AuNi2Ge4 (R-3m) by PBEsol + spin-orbit coupling -> superconducting Tc for a Coulomb pseudopotential of 0.10 0.42 K, superconducting Tc for a Coulomb pseudopotential of 0.16 0.00 K
Al2Ga2Ca (I4/mmm) by DFT (r2SCAN) -> superconducting Tc for a Coulomb pseudopotential of 0.10 1.8 K, superconducting Tc for a Coulomb pseudopotential of 0.16 0.53 K
InSc3O (Pm-3m) by DFT (r2SCAN) -> superconducting Tc for a Coulomb pseudopotential of 0.10 0.45 K, superconducting Tc for a Coulomb pseudopotential of 0.16 0.00 K
Ni2ThB2C (I4/mmm) by DFT (r2SCAN) -> superconducting Tc for a Coulomb pseudopotential of 0.10 9.7 K, superconducting Tc for a Coulomb pseudopotential of 0.16 5.4 K
GaNb4C2 (R-3m) by DFT (r2SCAN) -> superconducting Tc for a Coulomb pseudopotential of 0.10 1.7 K, superconducting Tc for a Coulomb pseudopotential of 0.16 0.41 K
Cu2KSe2 (I4/mmm) by DFT (r2SCAN) -> superconducting Tc for a Coulomb pseudopotential of 0.10 0.00 K, superconducting Tc for a Coulomb pseudopotential of 0.16 0.00 K
CuHfSiAs (P4/nmm) by DFT (r2SCAN) -> superconducting Tc for a Coulomb pseudopotential of 0.10 0.00 K, superconducting Tc for a Coulomb pseudopotential of 0.16 0.00 K
Zr3Cu4Si2 (P-62m) by DFT (r2SCAN) -> superconducting Tc for a Coulomb pseudopotential of 0.10 0.25 K, superconducting Tc for a Coulomb pseudopotential of 0.16 0.00 K
Ti3ZrSb2P2 (P3m1) by PBEsol + spin-orbit coupling -> superconducting Tc for a Coulomb pseudopotential of 0.10 0.00 K, superconducting Tc for a Coulomb pseudopotential of 0.16 0.00 K
D03 W3Ta by DFT (r2SCAN) -> superconducting Tc for a Coulomb pseudopotential of 0.10 0.00 K, superconducting Tc for a Coulomb pseudopotential of 0.16 0.00 K
NiThSi (I4_1md) by DFT (r2SCAN) -> superconducting Tc for a Coulomb pseudopotential of 0.10 3.3 K, superconducting Tc for a Coulomb pseudopotential of 0.16 1.5 K
La8As4PS3 (R-3m) by DFT (r2SCAN) -> superconducting Tc for a Coulomb pseudopotential of 0.10 0.00 K, superconducting Tc for a Coulomb pseudopotential of 0.16 0.00 K